Computed values

CoPdPt2O6 in Cmmm, no. 65 / r2SCAN+U / stiffness coefficient c44: 31.7 GPa / stiffness coefficient c55: 69.8 GPa / stiffness coefficient c66: 111 GPa
CaLaCu2 in P2_1/m, no. 11 / r²SCAN / stiffness coefficient c44: 21.7 GPa / stiffness coefficient c55: 17.9 GPa / stiffness coefficient c66: 25.7 GPa / stiffness coefficient c15: 2.3 GPa / stiffness coefficient c25: 4.0 GPa / stiffness coefficient c35: 3.8 GPa
KCuZrSe3 in Cmcm / r²SCAN / stiffness coefficient c11: 104 GPa / stiffness coefficient c12: 17.1 GPa / stiffness coefficient c13: 15.0 GPa / stiffness coefficient c22: 42.5 GPa / stiffness coefficient c23: 15.8 GPa / stiffness coefficient c33: 124 GPa
C10H19NO6 in P1 / r2SCAN+rVV10 / stiffness coefficient c45: 4.1 GPa / stiffness coefficient c46: 1.7 GPa / stiffness coefficient c56: 0.6 GPa
CuIr2O6 in P42/mnm / r²SCAN / stiffness coefficient c11: 272 GPa / stiffness coefficient c12: 229 GPa / stiffness coefficient c13: 182 GPa / stiffness coefficient c33: 487 GPa / stiffness coefficient c44: 96.5 GPa / stiffness coefficient c66: 180 GPa
zinc-blende aluminum arsenide / r²SCAN / stiffness coefficient c11: 117 GPa / stiffness coefficient c12: 55.4 GPa / stiffness coefficient c44: 58.3 GPa; vs experiment: C11 119.3 GPa (zinc blende, 300 K), C12 57.2 GPa (zinc blende, 300 K), C44 57.2 GPa (zinc blende, 300 K)
La6Bi2As3Te in C2/m, no. 12 / r2SCAN+rVV10 / stiffness coefficient c11: 145 GPa / stiffness coefficient c12: 21.8 GPa / stiffness coefficient c13: 25.6 GPa / stiffness coefficient c22: 111 GPa / stiffness coefficient c23: 59.2 GPa / stiffness coefficient c33: 106 GPa
Rh4Sn3Te in Pm / r²SCAN / stiffness coefficient c11: 241 GPa / stiffness coefficient c12: 123 GPa / stiffness coefficient c13: 114 GPa / stiffness coefficient c22: 198 GPa / stiffness coefficient c23: 99.6 GPa / stiffness coefficient c33: 165 GPa